First-principles data

At the r²SCAN with HSE06 band edges level, the point defect Seᵢ in Sc₂SeS₂ (No. 71) (remark: further charges may be stable) shows a transition level (4+/3+) above E_v of 0.06 eV, a transition level (4+/3+) below E_c of 2.07 eV, a transition level (3+/0) above E_v of 0.22 eV, a transition level (3+/0) below E_c of 1.90 eV, an acceptor level (0/−) above E_v of 1.92 eV and an acceptor level (0/−) below E_c of 0.21 eV.
According to HSE06, the point defect Hᵢ in HgAg₂SiS₄ (No. 121) has a donor level (+/0) above E_v of 1.51 eV and a donor level (+/0) below E_c of 0.02 eV.
According to r²SCAN+rVV10 with HSE06 band edges, the point defect As(Ga) in chalcopyrite GaInAs₂ (remark: further charges may be stable) has a double donor level (2+/+) above E_v of 0.35 eV, a double donor level (2+/+) below E_c of 0.51 eV, a donor level (+/0) above E_v of 0.73 eV and a donor level (+/0) below E_c of 0.13 eV.
According to PBE0, the Nᵢ–S(O) center in monoclinic HfO₂ (No. 14) (remark: S_O–N_i(+5) can rearrange into a lower defect; S_O–N_i(+5) may not be converged; S_O–N_i(+3) can rearrange into a lower defect; S_O–N_i can rearrange into a lower defect; a level of S_O–N_i may be missing) has a transition level (5+/3+) above E_v of 1.52 eV.
According to PBE0, the Hᵢ–V(Zr) center in monoclinic ZrO₂ (No. 14) (remark: the host may rearrange around v_Zr–H_i(-5); v_Zr–H_i(-5) may not be converged; at or just beyond a band edge in HSE06) has a transition level (3−/5−) above E_v of 5.62 eV and a transition level (3−/5−) below E_c of 0.35 eV.
At the HSE06 level, the point defect Mo(Th) in Mo₄ThRb₄O₁₆ (No. 15) shows a double donor level (2+/+) above E_v of 1.89 eV, a double donor level (2+/+) below E_c of 3.26 eV, a donor level (+/0) above E_v of 2.80 eV, a donor level (+/0) below E_c of 2.34 eV, an acceptor level (0/−) above E_v of 3.90 eV and an acceptor level (0/−) below E_c of 1.24 eV.
At the HSE06 level, Ba on Rb's site in RbLiHfS3 (Cmcm) (remark: further charges may be stable) shows a donor level (+/0) above E_v of 2.50 eV and a donor level (+/0) below E_c of 0.02 eV.
According to HSE06, the point defect Sn(As) in CaAs (No. 189) (Wyckoff site 4h, x = 1/3, y = 2/3, z = 0.22) (remark: further charges may be stable) has a donor level (+/0) above E_v of 0.12 eV and a donor level (+/0) below E_c of 0.27 eV.
According to r²SCAN with HSE06 band edges, the point defect Ga(Hg) in Ga₄HgP₄Se (No. 160) has a donor level (+/0) above E_v of 1.62 eV, a donor level (+/0) below E_c of 0.01 eV, an acceptor level (0/−) above E_v of 1.63 eV and an acceptor level (0/−) below E_c of 0.01 eV.
At the HSE06 level, the point defect Hgᵢ in ZnHg₃S₄ (No. 215) (remark: further charges may be stable) shows a double donor level (2+/+) above E_v of 1.03 eV, a double donor level (2+/+) below E_c of 0.01 eV, a donor level (+/0) above E_v of 1.04 eV and a donor level (+/0) below E_c of 0.00 eV.
According to r²SCAN with HSE06 band edges, the point defect La(Hg) in stannite-type HgCu₂GeS₄ has a donor level (+/0) above E_v of 1.08 eV and a donor level (+/0) below E_c of 0.01 eV.
At the r2SCAN level, the Zr(Al)–Ca(Al) center in wurtzite AlN (remark: at or just beyond a band edge in HSE06) shows a double acceptor level (−/2−) above E_v of 5.02 eV.
According to HSE06, the Nᵢ–C(Si) center in diamond cubic Si has a donor level (+/0) above E_v of 0.43 eV, a donor level (+/0) below E_c of 0.71 eV, an acceptor level (0/−) above E_v of 0.97 eV and an acceptor level (0/−) below E_c of 0.17 eV.
At the HSE06 level, the point defect Clᵢ in a-La₄₀O₆₀ (⟨…⟩ over sites) (remark: this method failed its lab check; a learned potential made the glass) shows an acceptor level (0/−) above E_v of 0.91 eV and an acceptor level (0/−) below E_c of 3.86 eV.
At the HSE06 level, the point defect Al(Si) in δ′-SrSiO₃ (No. 14) (on the 4e position, fractional coordinates 0.16, 0.09, 0.41) shows a transition level (+/−) above E_v of 1.21 eV and a transition level (+/−) below E_c of 5.30 eV.
According to DD-RSH-CAM, the point defect V(Zn) in In₂ZnTeSe₃ (No. 1) (remark: further charges may be stable) has a transition level (2+/0) above E_v of 0.20 eV, a transition level (2+/0) below E_c of 1.78 eV, an acceptor level (0/−) above E_v of 0.71 eV, an acceptor level (0/−) below E_c of 1.27 eV, a double acceptor level (−/2−) above E_v of 1.06 eV and a double acceptor level (−/2−) below E_c of 0.92 eV.